Simulation summary

Calculations on Mn8O13F3 (space group Pm) with r²SCAN+U yield a m_e* along b of 2.2 m_0 and an electron effective mass m_e* along the a direction of 2.4 m_0.

Calculations on HfGa2O5 (space group #63) with r2SCAN yield a net magnetization of 0.00 μB/atom.

With r²SCAN with HSE06 band edges, we obtain for a gold interstitial in ScAu3O6 (space group #2) (remark: further charges may be stable) a (-1/0) defect level above the top of the valence band of 1.85 eV and a (-1/0) defect level below the bottom of the conduction band of 0.69 eV.

Calculations on Cu2InLaO4 (space group #164) with AM05 (remark: doubtful: the gap is so narrow that the bands may be inverted) yield an average electron effective mass of 0.39 m_0.

Calculations on Hg2PI2 (space group #2) with rVV10 yield a v_t (polycrystal) of 1.135 km s⁻¹ and an elastic Debye temperature θ_D of 117.4 K.

Calculations on In5Sr4Ge2 (space group #10) with r2SCAN yield a position of the reflectivity dip of 690 nm and a reflectance at the dip of 46 %.

With HSE06, we obtain for Cl on N's site in amorphous Al3O3N (mean over sites) (remark: this method missed its lab check in oxides; a learned potential made the glass; only 1 of 6 sites gave a value) a vertical charge transition level above the VBM, charge 0 to -1 of 5.49 eV and a vertical CTL (0 → -1) depth from the CBM of -0.72 eV.

Calculations on Tl2NbCl6 (space group I4/mmm) with r²SCAN+rVV10 shifted to the HSE06 gap yield a n_∞ of 2.06, an electronic part of the relative permittivity (ε_el) of 4.23, a refractive index at 589 nm of 2.13, an optical anisotropy Δn in the long-wavelength limit of 0.075, a birefringence at a wavelength of 589 nm of 0.091 and a threshold energy for direct absorption of 1 per micrometer of 2.99 eV.

Calculations on Al7GaAg8O16 (space group #1) with r²SCANh yield a theoretical E_g^SOC of 2.02 eV, a ρ of 5.59 g/cm^3 and an energy relative to the most stable decomposition products of 69 meV atom⁻¹.

Calculations on recoil-free γ-ray resonance absorption by antimony-121 in BaSbI (space group #63) with r²SCAN+rVV10 yield an antimony isomer shift referenced to InSb of -1.33 mm/s, a quadrupolar coupling constant at the Sb nucleus of 23.62 mm/s and an EFG V_zz (Sb) of -53.9 ×10²¹ V/m².

With HSE06, we obtain for Y vacancy in Y3ONS2 (space group C2/m) (site 4i at 0.2 0 0.67) a (+2/+3) defect level above the top of the valence band of 0.52 eV, a (+2/+3) defect level below the bottom of the conduction band of 2.71 eV, a (+1/+2) defect level above the top of the valence band of 0.75 eV, a (+1/+2) defect level below the bottom of the conduction band of 2.49 eV, a (0/+1) defect level above the top of the valence band of 1.44 eV and a (0/+1) defect level below the bottom of the conduction band of 1.80 eV.

With r2SCAN, we obtain for the Se 3d photoelectron line of Bi8Se9 (space group #166) (reference: 2H-NbSe2, in space group 194) a XPS binding energy referenced to E_F of 54.11 eV, a ΔBE of 1.01 eV, an initial-state term of the binding energy shift ΔE_B of 0.90 eV and a screening contribution to ΔE_B of 0.11 eV.

With r²SCAN+rVV10, we obtain for Re3RbCl10 (space group #12) an EFG V_zz (Rb) of 3.46 ×10²¹ V/m², an EFG asymmetry (Rb) of 0.24, a modulus of the rubidium nuclear quadrupole coupling e²Qq/h of 11.2 MHz and a highest nuclear quadrupole resonance frequency of rubidium of 5.65 MHz.

Calculations on CoHfGe2 (space group #129) with r2SCAN yield a bulk modulus of 144 GPa.

Calculations on Pt8La3Sr (space group #160) with r2SCAN yield a real part ε_1 of the complex permittivity for 633 nm light of -5.0 and a dielectric loss factor ε″ at 633 nm wavelength of 22.

Calculations on PtSr3Ba (space group #36) with r²SCAN+rVV10 yield an unscreened plasma frequency of 1.24 eV, a √⟨v_F²⟩ of 2.15 ×10⁵ m/s, a figure of merit ρ_0λ of 75.6 ×10⁻¹⁶ Ω m², a minimum plasma frequency of 1.11 eV, a maximum plasma energy ħω_p of 1.40 eV and a resistivity–mean free path product along the best axis of 59.2 ×10⁻¹⁶ Ω m².

With r2SCAN, we obtain for Cu2La2Ba2S4TeSe (space group #38) a maximum zone-centre vibrational frequency of the computational cell of 264.9 cm⁻¹.

Calculations on Al2Ga2YLa (space group #164) with r2SCAN yield an unscreened plasma frequency of 4.00 eV, a √⟨v_F²⟩ of 5.54 ×10⁵ m/s, a figure of merit ρ_0λ of 17.6 ×10⁻¹⁶ Ω m², a minimum plasma frequency of 3.39 eV, a maximum plasma energy ħω_p of 4.27 eV and a resistivity–mean free path product along the best axis of 15.9 ×10⁻¹⁶ Ω m².

Calculations on BaAuInGe2 (space group I4mm) with r2SCAN yield a shear modulus of elasticity of 28.6 GPa, a Young's modulus E of 74.6 GPa, a Poisson's coefficient ν of 0.30, a ρ of 8.00 g/cm^3, a modulus of hydrostatic compression of 62.9 GPa and a universal anisotropy of 0.16.

Calculations on Co2AgLiF8 (space group #65) with r²SCAN+U yield an EFG V_zz (Co) of 12.8 ×10²¹ V/m², an EFG asymmetry (Co) of 0.08, a modulus of the cobalt nuclear quadrupole coupling e²Qq/h of 130 MHz and a highest nuclear quadrupole resonance frequency of cobalt of 27.8 MHz.

Calculations on Al4Cu7CoMn4 (space group #215) with r2SCAN yield an electronic DOS in a window of about ±0.4 eV centered on the Fermi energy of 0.364 states/eV per atom, a spin polarization P close to the Fermi level of -15.24 % and a maximum atom-resolved spin moment of 3.679 μB.

With r2SCAN, we obtain for Ni3Pt12Zn (space group P4/mmm) a Ni-site μ_spin magnitude (incl. SOC) of 1.02 μB.

Calculations on Al4Ru5Sc (space group #123) with r2SCAN yield a ρλ along the worst axis of 12.4 ×10⁻¹⁶ Ω m².

Calculations on a neutral Sb vacancy in ScSbTe (space group I4/mmm) (30-atom cell, from the pure elements) with r²SCAN-L (remark: doubtful: it includes the strain energy of another functional's geometry) yield a formation energy E_f of -0.83 eV.

Calculations on K2Pb3C3O9F2 (space group #194) with r²SCAN+rVV10 yield a nearest-neighbour bond length d(C–O) of 1.29 Å, a nearest-neighbour bond length d(Pb–F) of 2.27 Å and a nearest-neighbour bond length d(K–O) of 2.69 Å.

With DD-RSH-CAM, we obtain for O vacancy in Fr3Lu(PO4)2 (space group P-3m1) (site 2d at 1/3 2/3 0.87) (remark: further charges may be stable) a (+1/+2) defect level above the top of the valence band of 3.18 eV, a (+1/+2) defect level below the bottom of the conduction band of 5.04 eV, a (0/+1) defect level above the top of the valence band of 4.50 eV and a (0/+1) defect level below the bottom of the conduction band of 3.72 eV.

Calculations on Hf5Nb (space group P-62m) with r2SCAN yield an unscreened free-electron (Drude) plasma energy of 3.30 eV, a minimum unscreened ħω_p over polarizations of 3.09 eV, an energy of the lowest plasmon mode of 9.45 eV, a total solar absorptance of an opaque surface of 40 %, a T_lum (film thickness 10 nm) of 16 % and a bandwidth of hyperbolic dispersion of 0.00 eV.

With r²SCAN+rVV10, we obtain for C18H20N2O14S2 (space group #2) a shear modulus of elasticity of 5.0 GPa, a Young's modulus E of 13.9 GPa, a Poisson's coefficient ν of 0.38, a ρ of 1.73 g/cm^3, a modulus of hydrostatic compression of 17.1 GPa and a universal anisotropy of 6.8.

With HSE06, we obtain for IrRuBiTeSe2 (space group #7) a theoretical E_g^dir of 1.34 eV.

Calculations on TaAg3Te2Se2 (space group #35) with r²SCAN+rVV10 yield a mean onsite force constant of the silver atoms of 73 N/m, a mean onsite force constant of the tantalum atoms of 280 N/m, a mean onsite force constant of the tellurium atoms of 128 N/m and a mean onsite force constant of the selenium atoms of 141 N/m.

With HSE06, we obtain for non-crystalline As–S (54 at.% As and 46 at.% S) (remark: a learned potential made the glass) a theoretical E_gap (excl. tail states) of 2.35 eV.

Experimentally, CaBa2TeO6 (Fm-3m) has a density of 6.04 g/cm³ (perovskite-type, X-ray density). Calculations on double perovskite CaBa2TeO6 with r2SCAN yield a shear modulus of elasticity of 71.8 GPa, a Young's modulus E of 179 GPa, a Poisson's coefficient ν of 0.25, a ρ of 6.01 g/cm^3, a modulus of hydrostatic compression of 118 GPa and a universal anisotropy of 0.08.